We ran r2SCAN on Hf₄C₃S (R3̄m) and found that its cell volume V (hexagonal axes) is 331.0 Å³ and its number of formula units Z is 3.
When NaMnVO4 (Cc) is calculated with r2SCAN+U, the cell volume V (28 atoms) is 358.1 Å³.
When CoPdBe2 (P4/mmm) is calculated with r2SCAN, the cell volume V is 39.04 Å³ and the number of formula units Z is 1.
When Ti₃Ru₄Al (Fmmm) is calculated with HSE06, the cell volume V is 446.2 Å³ and the number of atoms in the cell is 32.
We ran HSE06 on ZnAlAsTe (R3m) and found that its cell volume V (hexagonal axes) is 307.8 Å³ and its number of formula units Z is 3.
When CuAu-ordered GaAlN₂ is calculated with PET-OMAD-S (machine-learned potential), the cell volume V (4 atoms) is 43.71 Å³ and the volume per atom is 10.93 Å³.
We ran HSE06 on BaFe₂Ga₅ (C2/m) (remark: doubtful) and found that its cell volume V is 319.1 Å³ and its number of atoms in the cell is 16.
We ran r2SCAN+rVV10 on MgGeN₂ (P3m1) and found that its cell volume V (4 atoms) is 47.74 Å³ and its volume per atom is 11.93 Å³.
We ran r2SCAN+rVV10 on C₁₅H₁₀ClNOS₂ (P1̄) and found that its cell volume V (Z = 2) is 662.4 Å³.
When GeSe₂ (P3̄m1) is calculated with PBE+D3(BJ), the cell volume V is 66.50 Å³, the number of atoms in the cell is 3 and the volume per atom is 22.17 Å³.
We ran MACE-MPA-0 (machine-learned potential) on CaRu₂TiO₆ (R32) and found that its cell volume V (hexagonal axes) is 331.7 Å³, its number of atoms in the cell is 30 and its volume per atom is 11.06 Å³.
When SmNiFeGa₂ (I4̄m2) is calculated with PBEsol (remark: not the ground state), the cell volume V is 165.3 Å³, the number of atoms in the cell is 10 and the volume per atom is 16.53 Å³.